Ta2Sb2S7 in Imm2; r²SCAN+rVV10; rms displacement of Ta along the a axis at 298 K 0.078 angstrom; rms displacement of Ta along the b axis at 298 K 0.082 angstrom; u_rms,∥c(Ta, 298 K) 0.099 angstrom; rms displacement of Sb along the a axis at 298 K 0.094 angstrom; rms displacement of Sb along the b axis at 298 K 0.141 angstrom; u_rms,∥c(Sb, 298 K) 0.117 angstrom
CuCoFeF6 in P42nm; r²SCAN+U; hull distance 27 meV atom⁻¹; ρ 4.63 g/cm^3